| formula | space group | case | experimental value | method | remark | result |
|---|---|---|---|---|---|---|
| Mg2HgZnSe4 | I-42m, no. 121 | Va_{Hg}, in the growth that favours it most | - | r2SCAN+rVV10 with HSE06 band edges | - | defect formation energy with EF halfway between the VBM and CBM 1.82 eV |
| Ni6PdO8 | Fm-3m, no. 225 | - | - | HSE06 | - | calculated direct band gap 3.59 eV |
| MgGeN2O8 | C2/m, no. 12 | - | - | PBEsol | - | cell volume per atom 9.5 Å3/atom |
| La2Cu2GeSn | P-6m2, no. 187 | (11-20) face, 8.8 Å film | - | r2SCAN+SOC | doubtful | mean density of states in a window of roughly ±0.2 eV centred on EF 0.372 states/eV per atom |
| ZrTi3Se8 | P2/m, no. 10 | - | - | rev-vdW-DF2 | - | E_f -1.19 eV atom⁻¹ |
| Ni2AlGa | P4/mmm, no. 123 | - | - | HSE06 | - | lowest zone-centre optic mode frequency (negative when imaginary) 110.4 cm⁻¹ |
| Rb2CoPd2S4 | Fmmm, no. 69 | - | - | r2SCAN+rVV10 | - | EFG tensor eigenvalue Vzz for Rb -3.06 ×10²¹ V/m²; asymmetry parameter of the electric field gradient at Rb 0.33; magnitude of the Rb quadrupole coupling constant 9.88 MHz; maximum rubidium nuclear quadrupole resonance (NQR) frequency 5.03 MHz; EFG tensor eigenvalue Vzz for Co -12.6 ×10²¹ V/m²; asymmetry parameter of the electric field gradient at Co 0.55 |
| ScNiRu2C | P4/mmm, no. 123 | - | - | r2SCAN | - | ρ × λ (worst axis) 61.2 ×10⁻¹⁶ Ω m²; transport spin polarization -50 % |
| BaBePuN3 | P21/m, no. 11 | - | - | r2SCAN | - | net magnetization 0.38 T; spin polarisation at the Fermi level 100 % |
| CrP | Pnma | - | density 5.46 g/cm³ (MnP type, powder, direct density measurement) | r2SCAN | - | elastic shear modulus 92.6 GPa; tensile modulus 205 GPa; Poisson coefficient 0.11; ρ_calc 4.95 g/cm³; hydrostatic bulk modulus 84.9 GPa; universal anisotropy index A^U 0.63 |
| Lu2CI2 | R-3m | - | - | r2SCAN shifted to the HSE06 gap + SOC | - | static index of refraction (electronic only) 2.79; ion-clamped dielectric constant 7.81; n(589 nm) 3.04; birefringence in the long-wavelength limit 0.270; Δn at 589 nm 0.165; absorption threshold for vertical transitions at α = 1 μm⁻¹ 1.70 eV |
| interface between CuPd (110) and Sr-terminated SrHfO3 (101) | - | - | - | r2SCAN+rVV10 with HSE06 band edges | - | Schottky barrier height for electrons 3.22 eV |
| MnPd5Ag2 | I4/mmm | - | - | r2SCAN | - | E_f -0.21 eV atom⁻¹ |
| AlB3As4 | R3m | at 16 GPa | - | HLE17 | - | calculated smallest direct gap 1.287 eV |
| PbSnSe2 | P4/nmm | (101) surface, 8.0 Å film | - | PBEsol | - | average nearest-neighbor distance 2.798 Å; vertical distance between the film's topmost and bottommost nuclei 7.115 Å; shortest interatomic distance 2.761 Å |
| Ca3In3Al | C2/m, no. 12 | - | - | r2SCAN | - | mean Bader charge on calcium atoms 1.36 e; mean Bader charge on indium atoms -1.36 e; mean Bader charge on aluminum atoms 0.02 e |
| CuGaCrSe4 | P4122, no. 91 | - | - | r2SCAN | - | calculated VBM–CBM gap 0.00 eV |
| monolayer TiS3 on TiC(100) | - | - | - | r2SCAN+rVV10 | - | work of adhesion W_adh for rigid separation 0.511 J m⁻²; vertical separation dz at the interface 3.09 Å; work function Φ of the contact 4.62 eV; vacuum level with the sheet relative to that without it 0.341 eV |
| Ag2SnTeS2 | Imm2, no. 44 | - | - | r2SCAN+rVV10 and r2SCAN | - | position of the strongest infrared absorption band 351 cm⁻¹; intensity of the strongest IR band 311 km/mol; sum of IR intensities 1141 km/mol; highest polar LO phonon frequency 368 cm⁻¹ |
| KLiMgO2 | C2/m, no. 12 | - | - | r2SCAN shifted to the HSE06 gap | - | static index of refraction (electronic only) 1.64; ion-clamped dielectric constant 2.68; n(589 nm) 1.66; birefringence in the long-wavelength limit 0.033; Δn at 589 nm 0.036; Abbe number 42 |
| CsCd5Cl11 | C2/m, no. 12 | - | - | r2SCAN+rVV10 | - | EFG tensor eigenvalue Vzz for Cs 6.67 ×10²¹ V/m²; asymmetry parameter of the electric field gradient at Cs 0.56; magnitude of the Cs quadrupole coupling constant 0.553 MHz; maximum cesium nuclear quadrupole resonance (NQR) frequency 0.115 MHz |
| V12Au3Ge | Pmmm, no. 47 | - | - | r2SCAN | - | calculated VBM–CBM gap 0.00 eV |
| HfNi5P2 | Immm | - | - | r2SCAN | - | absorption cross section per particle volume (C_abs/V) for a small sphere immersed in water, 400 to 700 nm 18 μm²/μm³; absorption cross section per particle volume (C_abs/V) for a small sphere immersed in water, 700 to 1350 nm 6.1 μm²/μm³ |
| chalcopyrite cadmium tin diphosphide | I-42d, no. 122 | (102) face | - | r2SCAN+rVV10 | - | surface energy 0.85 J m⁻² |